At the r2SCAN+rVV10 level, YAgTeS (space group P21) shows an elastic constant (C46) of 0.3 GPa.
At the r²SCAN level, RhCuRb2Cl6 (space group No. 225) shows a mean on site force constant (Rb) of 28 N/m, a mean on site force constant (Cu) of 30 N/m, a mean on site force constant (Rh) of 228 N/m and a mean on site force constant (Cl) of 60 N/m.
According to PBEsol, YGaN2 (space group P3m1) (remark: doubtful) has a mean electronic relative permittivity of 7.386 and a long-wavelength refractive index (mean over directions) of 2.718.
At the HSE06 level, PdCoTeO6 (space group No. 163) shows a sizes of the largest moments within atomic spheres (Co) of 2.67 μB.
According to r²SCAN, Ca3Ge2Si2 (space group No. 71) has a resistivity times mean free path along worst axis of 26.6 ×10⁻¹⁶ Ω m².
According to r²SCAN, Ga3Au4Ba2Si (space group No. 115) has a width of hyperbolic range of 0.00 eV and a mean interband ε2 from 800 to 2500 nm of 37.
According to LDA, Al2Cu3La (space group No. 191) (remark: doubtful) has a density of states within about 0.2 eV of the Fermi level of 0.437 states/eV per atom.
At the r²SCAN level, Al7Pt4La3 (space group No. 12) shows an elastic constant (C11) of 159 GPa, an elastic constant (C12) of 79.1 GPa, an elastic constant (C13) of 63.5 GPa, an elastic constant (C22) of 181 GPa, an elastic constant (C23) of 90.9 GPa and an elastic constant (C33) of 157 GPa.
According to PBEsol, TiHf7N4 (space group No. 44) has an energy of formation of -1.3 eV/atom.
According to r2SCAN+U+rVV10, KAg2MnBr8 (space group P-1) has a nearest neighbours (Ag–Br) of 2.54 Å, a nearest neighbours (Mn–Br) of 2.61 Å and a nearest neighbours (K–Br) of 3.16 Å.
According to r2SCAN+U, Cu2(OH)3Cl (space group C2/m) has a Curie Weiss temperature of -69 K.
According to LDA, Au3CoCa2 (space group No. 12) has a density of states within about 0.4 eV of the Fermi level of 0.914 states/eV per atom and a largest spin moment on one atom of 0.674 μB.